{"compound": "NaLi2Ba3H9", "space_group": "P-3m1", "method": "r2SCAN", "vibrational free energy (50 K) [meV/atom]": 99, "vibrational free energy (100 K) [meV/atom]": 97, "vibrational free energy (200 K) [meV/atom]": 88, "vibrational free energy (298 K) [meV/atom]": 75, "vibrational free energy (600 K) [meV/atom]": 3, "vibrational free energy (1000 K) [meV/atom]": -142}